| crystal | space group | theory | result |
|---|---|---|---|
| trigonal GaIn5P6 | P31m | DFT-r2SCAN | cell volume V (12 atoms) 297.1 Å³ |
| Nb2AlW12 | I4/m | DFT-r2SCAN | cell volume V (Z = 2) 481.5 Å³ |
| orthorhombic AlIn6Mg5 | Immm | DFT-r2SCAN | cell volume V (24 atoms) 538.6 Å³; volume per atom 22.44 Å³ |
| monoclinic Be2CuBaF8 | C2/m | DFT-r2SCAN | cell volume V 319.0 Å³; number of formula units Z 2; volume per atom 13.29 Å³ |